Simulation summary

DFT (r2SCAN) predicts that Ag1 Al1 Ti2 [P4/mmm] has a field gradient Vzz (Ti) of 1.69 ×10²¹ V/m², a field gradient's asymmetry (Ti) of 0.00, a quadrupole coupling size (Ti) of 10.1 MHz, a highest NQR line (Ti) of 2.17 MHz, a field gradient Vzz (Ag) of -6.66 ×10²¹ V/m² and a field gradient's asymmetry (Ag) of 0.00. r2SCAN+rVV10 predicts that C16H8Ag2F6N2O4 [C2/c] has a field gradient Vzz (Ag) of -13.5 ×10²¹ V/m², a field gradient's asymmetry (Ag) of 0.51, a field gradient Vzz (N) of -6.64 ×10²¹ V/m², a field gradient's asymmetry (N) of 0.25, a quadrupole coupling size (N) of 3.28 MHz and a highest NQR line (N) of 2.67 MHz. DFT (r2SCAN) gives Co5 Ga4 V1 [P4/mmm] a field gradient Vzz (V) of 3.08 ×10²¹ V/m², a field gradient's asymmetry (V) of 0.05, a quadrupole coupling size (V) of 3.87 MHz and a highest NQR line (V) of 0.828 MHz. DFT (r2SCAN) gives Ag2PdF4 [I4/mmm] a field gradient Vzz (Ag) of 0.97 ×10²¹ V/m², a field gradient's asymmetry (Ag) of 0.00, a field gradient Vzz (F) of 11.1 ×10²¹ V/m² and a field gradient's asymmetry (F) of 0.36. DFT (r2SCAN) gives Bi2 C1 N1 Ti4 [P-3m1] a field gradient Vzz (C) of 0.27 ×10²¹ V/m², a field gradient's asymmetry (C) of 0.00, a field gradient Vzz (Bi) of -59.7 ×10²¹ V/m², a field gradient's asymmetry (Bi) of 0.00, a quadrupole coupling size (Bi) of 609 MHz and a highest NQR line (Bi) of 101 MHz. DFT (r2SCAN) predicts that SnTe3O8 [Ia-3] has a field gradient Vzz (Sn) of -0.194 ×10²¹ V/m², a field gradient's asymmetry (Sn) of 0.00, a field gradient Vzz (Te) of -51.3 ×10²¹ V/m² and a field gradient's asymmetry (Te) of 0.51. r2SCAN+rVV10 predicts that GeS [Pmma] has a field gradient Vzz (Ge) of 4.65 ×10²¹ V/m², a quadrupole coupling size (Ge) of 22.1 MHz, a highest NQR line (Ge) of 3.64 MHz, a field gradient Vzz (S) of -18.4 ×10²¹ V/m² and a field gradient's asymmetry (S) of 0.40. r2SCAN+rVV10 gives Rb2Cd5As4 [Cmcm] a field gradient Vzz (Rb) of 2.85 ×10²¹ V/m², a field gradient's asymmetry (Rb) of 0.46, a quadrupole coupling size (Rb) of 9.21 MHz and a highest NQR line (Rb) of 4.76 MHz. DFT (r2SCAN) predicts that Hf3Ni4P4 [Immm] has a field gradient Vzz (Ni) of 0.70 ×10²¹ V/m², a field gradient's asymmetry (Ni) of 0.59, a quadrupole coupling size (Ni) of 2.74 MHz and a highest NQR line (Ni) of 1.45 MHz. DFT (r2SCAN) gives Bi1 Mg4 Sn3 Sr2 [P-4m2] a field gradient Vzz (Sr) of 2.22 ×10²¹ V/m², a field gradient's asymmetry (Sr) of 0.40, a quadrupole coupling size (Sr) of 16.4 MHz, a highest NQR line (Sr) of 2.70 MHz, a field gradient Vzz (Bi) of -47.7 ×10²¹ V/m² and a field gradient's asymmetry (Bi) of 0.00. r2SCAN+rVV10 predicts that C10H8Cl2MnN2 [Pban] has a field gradient Vzz (N) of -7.36 ×10²¹ V/m², a field gradient's asymmetry (N) of 0.23, a quadrupole coupling size (N) of 3.64 MHz, a highest NQR line (N) of 2.94 MHz, a field gradient Vzz (Mn) of -4.02 ×10²¹ V/m² and a field gradient's asymmetry (Mn) of 0.11. DFT (r2SCAN) predicts that Fe1 Pt6 Sc1 [P4/mmm] has a field gradient Vzz (Sc) of 0.00 ×10²¹ V/m², a field gradient Vzz (Fe) of 0.30 ×10²¹ V/m² and a field gradient's asymmetry (Fe) of 0.00. r2SCAN+rVV10 predicts that C5H9AuBr3N [Pnma] has a field gradient Vzz (N) of -0.93 ×10²¹ V/m², a quadrupole coupling size (N) of 0.460 MHz and a highest NQR line (N) of 0.364 MHz. DFT (r2SCAN) gives Ca(BF4)F [C2/c] a field gradient Vzz (Ca) of -7.10 ×10²¹ V/m², a field gradient's asymmetry (Ca) of 0.15, a quadrupole coupling size (Ca) of 7.00 MHz, a highest NQR line (Ca) of 1.50 MHz, a field gradient Vzz (B) of -0.113 ×10²¹ V/m² and a field gradient's asymmetry (B) of 0.71. DFT (r2SCAN) predicts that As1 O1 Si1 U1 [Pmmn] has a field gradient Vzz (O) of 0.64 ×10²¹ V/m², a field gradient's asymmetry (O) of 0.99, a quadrupole coupling size (O) of 0.399 MHz and a highest NQR line (O) of 0.106 MHz. r2SCAN+U predicts that Sr2CrMoO6 [C2/m] has a field gradient Vzz (Sr) of 1.20 ×10²¹ V/m², a field gradient's asymmetry (Sr) of 0.63, a quadrupole coupling size (Sr) of 8.82 MHz, a highest NQR line (Sr) of 1.42 MHz, a field gradient Vzz (Cr) of 1.25 ×10²¹ V/m² and a field gradient's asymmetry (Cr) of 0.09.